AM05 gives HfS2 (space group C2/m) (remark: doubtful: it includes the strain energy of another functional's geometry) an energy of formation of -1.43 eV/atom.
r2SCAN+rVV10 predicts that I4/mmm SrGa4(112) on R-3m CuCrO2(1-102) (remark: this method failed a lab check: work of separation) has a work of separation of 1.11 J/m².
r2SCAN+rVV10 gives the (101̄) surface of monoclinic Ta₂Se₃ (space group P2₁/m, monoclinic) a work function of 4.61 eV.
r2SCAN meta-GGA predicts that cubic TiBr₄ has a computed band gap of 3.06 eV.
r2SCANh gives rhombohedral ordered Ba₀.₅Sr₀.₅O (space group R3̄m, rhombohedral) an electronic permittivity of 3.59, a lowest optical vibration at Γ of 79 cm⁻¹ and a highest vibration at Γ, with the longitudinal shift of 446 cm⁻¹.
r2SCAN with HSE06 band edges predicts that a V_S center in cubic Zn₄P₆N₁₂S (space group I4̄3m, cubic) (at the chemical potentials of the host's decomposition phases) (remark: further charges may be stable) has a formation energy with Fermi level in mid gap of 3.21 eV.
r2SCAN+rVV10 predicts that Cs3TlBr6 (space group P21/c) has a nearest neighbours (Tl–Br) of 2.75 Å and a nearest neighbours (Cs–Br) of 3.43 Å.
r2SCAN meta-GGA predicts that rhombohedral La₂Pt₇ (space group R3̄m, rhombohedral) has a states at the Fermi level of 0.85 per eV per atom.
HSE06 hybrid DFT gives tetragonal Sr₃SiO₅ (space group I4/mcm, tetragonal) a computed band gap of 5.56 eV.
r2SCAN meta-GGA predicts that hexagonal Zr₂Mn₃Ga (space group P6₃/mmc, hexagonal) has a states at the Fermi level of 0.75 per eV per atom.
Experiment gives CsCrCl3 (phase not stated) a Néel temperature of 16 K (neutron diffraction). r2SCAN+U+rVV10 gives monoclinic CsCrCl₃ (space group C2/c, monoclinic) a Neel temperature of 22 K, a mean field temperature of 181 K, a Curie Weiss temperature of -188 K, a magnon bandwidth of 23 meV, a fastest magnon speed of 11 km/s and a slowest magnon speed of 1.2 km/s.
r2SCAN+rVV10 gives trigonal Sn₂Se₃ (space group P3̄m1, trigonal) a volume of 26.2 Å³/atom.
r2SCAN meta-GGA predicts that monoclinic LaCuSe₂ (space group P2₁/c, monoclinic) has a Fröhlich coupling α of the electrons of 0.92, a binding of the electrons' large polaron of 20.9 meV, a mass of the electrons' large polaron of 0.492 mₑ, a Fröhlich coupling α of the holes of 0.99, a binding of the holes' large polaron of 22.7 meV and a mass of the holes' large polaron of 0.523 mₑ.
DFT (PBEsol) gives a Na_Hf center in hexagonal HfB₂ (sublattice concentration 1/8) a density of states within about 0.4 eV of the Fermi level of 0.139 states/eV per atom.
AM05 gives orthorhombic V₂TaGe₆ (space group C222, orthorhombic) (at the lattice parameters of Hf₂TaGe₆) a density of states within about 0.2 eV of the Fermi level of 0.597 states/eV per atom.
r2SCAN meta-GGA gives orthorhombic SrAg₂AlS₄ (space group I222, orthorhombic) an elastic constant (C44) of 20.6 GPa, an elastic constant (C55) of 19.0 GPa and an elastic constant (C66) of 24.6 GPa.
r2SCAN meta-GGA predicts that TcTeS (space group F-43m) has an interband onset of 0.30 eV, a sunlight absorbed by an opaque piece of 55 %, a daylight through a 10 nm film of 30 % and a mean interband ε2 from 800 to 2500 nm of 9.3.
MACE-MPA-0 (machine-learned potential) gives a neutral Co vacancy in Fe2CoPt5Ni2 (space group P2/m) (40-atom cell, from the pure elements) a defect formation energy of 0.93 eV.
r2SCAN+rVV10 gives monoclinic AgCuTiTe₃ (space group C2/m, monoclinic) an energy above hull of 37 meV/atom, a cohesive energy of 3.72 eV/atom, a density of 6.79 g/cm³ and a formation energy with spin-orbit coupling of -0.426 eV/atom.
r2SCAN+rVV10 gives monoclinic CsPuSnSe₃ (space group P2₁/m, monoclinic) a magnetisation of 0.27 T.
r2SCAN meta-GGA predicts that orthorhombic BiCuS (space group Pnma, orthorhombic) has a mean Bader basin volume (Bi) of 32.1 Å³, a mean Bader basin volume (Cu) of 15.3 Å³ and a mean Bader basin volume (S) of 24.3 Å³.
HSE06 hybrid DFT predicts that monoclinic RbMnFeCl₅ (space group C2/c, monoclinic) has a computed least direct gap of 3.59 eV.
r2SCAN meta-GGA predicts that VNiGa (space group P-62m) has a states at the Fermi level of 0.95 per eV per atom.
r2SCAN meta-GGA gives tetragonal BaMgAl (space group I4/mmm, tetragonal) a lowest optical phonon at the zone centre (negative if imaginary) of 69.36 cm⁻¹.
r2SCAN meta-GGA predicts that NbPd2Pt (space group Pmmn) has a volume of 15.4 Å³/atom.
r2SCAN+rVV10 predicts that the (001) surface of Cs2WS4 (space group Pnma) (ending in Cs over 2 S) has a tensile surface stress averaged over directions of 0.1 N/m.
DFT (PBEsol) predicts that hexagonal Ta₄Co₃ (space group P6/mmm, hexagonal) has a bulk modulus of 246 GPa.
r2SCAN meta-GGA predicts that the Fe 2p core level of alpha-Fe2O3 (space group R-3c) (reference: LaFePO, in space group 129) has a binding energy from the valence band top of 708.96 eV, a binding energy shift of 2.16 eV, an initial state part of the shift of 1.20 eV and a screening part of the shift of 0.96 eV.
r2SCAN+rVV10, from the Fermi surface gives monoclinic AsTeSe₄ (space group C2/m, monoclinic) a mean plasma frequency of 3.34 eV.
r2SCAN meta-GGA gives tetragonal MgZr₂Ni₉ (space group P4/mmm, tetragonal) a log moment slope with log volume of 1.29 and a hydrostatic bulk modulus of 173 GPa.
r2SCAN meta-GGA gives tetragonal Cs₂Pd₄U₆S₁₇ (space group P4/mnc, tetragonal) a nearest neighbours (Pd–S) of 2.35 Å, a nearest neighbours (U–S) of 2.69 Å and a nearest neighbours (Cs–S) of 3.41 Å.
r2SCAN meta-GGA gives HfRuRhZn (space group Pmmm) a bulk modulus of 201 GPa.